## NH4FePO4·H2O (Pc)
r²SCAN+U+rVV10 results
dω_max/dP: 5.7 cm-1/GPa
Grüneisen parameter of the highest-frequency mode: 0.08
K: 52 GPa

## Ga3SiSr3 (C2/m)
r2SCAN meta-GGA results
calculated energy band gap: 0.0 eV

## InSb2Zn (I-42d)
r²SCAN+rVV10 results
B0: 48 GPa

## Br8Rb2Sn3 (C2/m)
r²SCAN + SOC results
valence-band spin splitting: 0.00 meV
k-linear spin-splitting coefficient of the valence band: 0.00 eV Å
CB spin splitting: 0.00 meV
linear spin-splitting coefficient of the conduction band: 0.00 eV Å

## AgAu6O14Sc7 (P6_3/m)
HSE06 hybrid DFT results
calculated energy gap including spin-orbit interaction: 2.94 eV

## Br6CsHgY (P312), at 1 GPa
r2SCAN meta-GGA results
orientationally averaged electronic relative permittivity εr,∞: 3.292
directionally averaged long-wavelength refractive index: 1.815
refractive index difference ne − no: -0.126

## BiIn2LiS2 (I-4m2)
r2SCAN meta-GGA results
calculated density: 5.182 g cm⁻³
average nearest-neighbor distance: 2.556 Å
cell length a: 4.369 Å
c-axis length: 17.11 Å
mean Bi-site bond distance (CN = 4): 2.841 Å

## AlGa3P2Sb2 (C2), -3% biaxial strain in the (100) plane
r2SCAN meta-GGA results
longest Sb–neighbour distance in the first coordination sphere: 2.619 Å
ε⊥ (normal to the (100) plane): 2.644 %

## Y3Pt2Ni (P21/m), (001) surface, 10.5 Å film
HISS results
vacuum work function: 2.5 eV

## NdP5 (P2_1/m)
r2SCAN meta-GGA results
avg. Bader charge (Nd): 1.80 e
avg. Bader charge (P): -0.36 e

## Al10HfMn2 (Cmcm)
r2SCAN meta-GGA results
avg. Bader charge (Hf): 1.33 e
avg. Bader charge (Al): 0.48 e

## Ag2F7Si (C2/c)
r²SCAN+rVV10 results
single-crystal elastic constant C44: 13.2 GPa
single-crystal elastic constant C55: 27.3 GPa
single-crystal elastic constant C66: 10.0 GPa
single-crystal elastic constant C15: 12.9 GPa
single-crystal elastic constant C25: -1.4 GPa
single-crystal elastic constant C35: -17.8 GPa

## BaCl6Sn2 (C2/m)
r²SCAN+rVV10 results
exfoliation energy: 17.7 meV Å⁻²
E_exfol/atom: 59 meV per atom
exfoliation energy for a more favorable stacking order: 18.0 meV Å⁻²

## P-phase copper(I) tetrathiomolybdate, S monovacancy
r²SCAN+rVV10 with HSE06 band edges results
E_ZPL (electron capture, initial charge +1): 1.37 eV
relaxation energy for electron capture in charge state +1: 0.26 eV
avg. phonon energy (e⁻ capture at q = +1): 14 meV
lower limit on the Huang–Rhys factor for electron capture by a center of charge +1: 19.3
classical electron capture barrier ΔEb (initial charge +1): 1.17 eV
free-to-bound emission peak (radiative electron capture, initial q = +1): 1.11 eV

## La2OSe2 (Pnma)
r²SCAN+rVV10 results
principal EFG component Vzz at the O site: -0.33 ×10²¹ V/m²
EFG asymmetry parameter η at the O site: 0.18
modulus of the oxygen nuclear quadrupole coupling e²Qq/h: 0.202 MHz
maximum oxygen nuclear quadrupole resonance (NQR) frequency: 0.060 MHz

## ScFeO3 (P4mm)
DFT-LDA results
magnetic moment: 0.0 Bohr magnetons per atom

## Pd4SnY3 (Pm)
r2SCAN meta-GGA results
real dielectric function ε1(633 nm): -3.9
dielectric loss factor ε″ at 633 nm wavelength: 16

## HfNb5 (Cmmm)
r2SCAN meta-GGA results
calculated energy gap including spin-orbit interaction: 0.00 eV

## glassy 62SiO2·38CaO
r²SCAN+rVV10 results
remark: a learned potential made the glass; this method failed its lab check; its conductivities tend to be low
600 K thermal conductivity by the Allen-Feldman (AF) method: 0.943 W/m-K

## Al6O12SSr4 (I-43m), hole-type charge carriers
HSE06 + SOC results
remark: The holes are so heavy that they may hop rather than move in bands, which the calculation assumes
peak relaxation-time-normalized power factor at 300 K: 0.76 ×10¹⁰ W/(m K² s)
peak relaxation-time-normalized power factor at 600 K: 0.45 ×10¹⁰ W/(m K² s)
peak relaxation-time-normalized power factor at 900 K: 0.31 ×10¹⁰ W/(m K² s)

## Bi2PdPtSr (P2_1/m)
HSE06 hybrid DFT results
calculated energy band gap: 0.0 eV

## AsP (Cmc2_1), temperature: 300
r²SCAN+D4 results
r2SCAN-BTE phonon thermal conductivity at 300 K, maximised over all directions: 47.83 W/m-K
κL (avg., isotopically pure, 300 K, r2SCAN-BTE): 24.14 W/m-K
Γ_4ph/Γ_total of heat-carrying phonons at 300 K (r2SCAN, BTE): 12.3 %
phonon mean-free-path at a normalised accumulated thermal conductivity of 0.5 at 300 K (Peierls–Boltzmann equation, r²SCAN): 76.1 nm
a-axis lattice thermal conductivity at 300 K (r2SCAN, phonon BTE): 47.83 W/m-K
κL along b at 300 K (r2SCAN, phonon BTE): 4.13 W/m-K

## F6PdSn (R-3m), on the lattice of PdPbF6
r2SCAN meta-GGA results
second-order elastic constant C11: 30.47 GPa
second-order elastic constant C12: 80.05 GPa
second-order elastic constant C13: 47.48 GPa
second-order elastic constant C33: 132.4 GPa
second-order elastic constant C44: 18.57 GPa

## Cd3HgSTe3 (Pm), at 6 GPa
Stillinger-Weber (force field) results
frequency of the lowest Γ-point optical mode (negative values denote imaginary frequencies): 48.80 cm⁻¹

## GaGePt2Sr (P4/nmm), (100) face, 6.5 Å film
r2SCAN meta-GGA results
remark: doubtful
electronic DOS in a window of about ±0.2 eV centered on the Fermi energy: 0.375 states/eV per atom

## Mg8Zn2Al (Immm)
r2SCAN meta-GGA results
single-crystal elastic constant C11: 97.1 GPa
single-crystal elastic constant C12: 36.4 GPa
single-crystal elastic constant C13: 12.9 GPa
single-crystal elastic constant C22: 62.8 GPa
single-crystal elastic constant C23: 36.6 GPa
single-crystal elastic constant C33: 90.4 GPa

## GaN (gallium nitride), As hopping between interstitial positions, q = +3
r2SCAN meta-GGA results
remark: this method missed its lab check
E_mig (within the (0 0 1) plane): 0.97 eV

## Ge2NiPd2Ru (P-4m2), +1.5% uniaxial strain along [001], other dimensions held
r2SCAN meta-GGA results
remark: without LO-TO splitting
top zone-centre optical mode: 271 cm⁻¹

## amorphous SiO2/predominantly crystalline HfO2 with an oxide layer of 75% sodium and 25% tantalum
r2SCAN meta-GGA results
remark: a learned potential made the glass
threshold voltage shift ΔVth: -1.334 V
Δt (thickness added to the stack): 1.985 Å
(E − E_crystalline oxide) per cation: -0.975 eV

## chalcopyrite BCuSe2 (I-42d), hole-type charge carriers
r²SCAN + SOC results
Seebeck coefficient α for a doping density of 1e+18/cm³ at 300 K: 421 μV K⁻¹
Seebeck coefficient α for a doping density of 1e+19/cm³ at 300 K: 235 μV K⁻¹
Seebeck coefficient α for a doping density of 1e+20/cm³ at 300 K: 115 μV K⁻¹
Seebeck coefficient α for a doping density of 1e+21/cm³ at 300 K: 64 μV K⁻¹

## LaRu4B4 (P42/n)
r2SCAN meta-GGA results
number of electrons in occupied 2p states per B atom: 2.4
mean energy of the filled boron 2p states measured from the Fermi level: -4.05 eV

## orthorhombic OsAs2(010)/hexagonal MoTe2(0001) interface
r²SCAN+rVV10 with HSE06 band edges results
valence band offset (OsAs2 relative to MoTe2): -0.232 eV
conduction band offset (OsAs2 relative to MoTe2): -0.186 eV